First-principles data

RbYbBr3 in Pnma by r2SCAN+rVV10 → elastic constant (C11) 40.9 GPa, elastic constant (C12) 14.1 GPa, elastic constant (C13) 20.9 GPa, elastic constant (C22) 45.6 GPa, elastic constant (C23) 14.8 GPa, elastic constant (C33) 26.9 GPa
Ba2GaRuO6 in Fm-3m by r2SCAN → elastic constant (C11) 254 GPa, elastic constant (C12) 124 GPa, elastic constant (C44) 116 GPa